Computed values

## NaSbP2Se6 (R3)
r2SCAN meta-GGA results
enthalpy of formation: -0.4 eV/atom

## double perovskite Ca2MnO6W
HSE06 hybrid DFT results
enthalpy of formation: -2.6 eV/atom

## AsBrIn2Se (P3m1, no. 156)
HSE06 hybrid DFT results
enthalpy of formation: -0.6 eV/atom

## indium(I) iodide (Cmcm, no. 63)
DFT (PBEsol) results
enthalpy of formation: -0.4 eV/atom
experimental value: formation enthalpy = -116.3 kJ/mol (298 K)

## Al4PSb3 (R3m, no. 160)
LAK results
remark: doubtful: it includes the strain energy of another functional's geometry
enthalpy of formation: -0.3 eV/atom

## PbZn2O4 (Cmmm)
r2SCAN meta-GGA results
enthalpy of formation: -1.1 eV/atom

## NaSe4V2 (Pnnm, no. 58)
r2SCAN meta-GGA results
enthalpy of formation: -1.0 eV/atom

## Ba2O6ReTi (R-3m, no. 166)
r2SCAN meta-GGA results
enthalpy of formation: -2.8 eV/atom

## PtTi3Y (P4/nmm, no. 129)
optB86b-vdW results
enthalpy of formation: -0.5 eV/atom

## AgSbSn (P213, no. 198)
DFT (PBEsol) results
enthalpy of formation: 0.1 eV/atom

## Cd3STe2 (Imm2, no. 44)
RPBE results
remark: doubtful: it includes the strain energy of another functional's geometry
enthalpy of formation: -0.5 eV/atom

## BaIn2Ni (Cmcm, no. 63)
r2SCAN meta-GGA results
enthalpy of formation: -0.3 eV/atom

## CHfOZr (P3m1, no. 156)
DFT (PBEsol) results
enthalpy of formation: -1.8 eV/atom

## antimony trifluoride (P42/mnm, no. 136)
r2SCAN+D4 results
enthalpy of formation: -2.5 eV/atom
experimental value: SbF3 (orthorhombic, Ama2): formation enthalpy = -915.5 kJ/mol (298 K)

## CoO7Pb2Sr2 (P-421m, no. 113)
r2SCAN meta-GGA results
enthalpy of formation: -1.7 eV/atom

## K4Br3F (Pm-3m)
DFT (PBEsol) results
enthalpy of formation: -2.0 eV/atom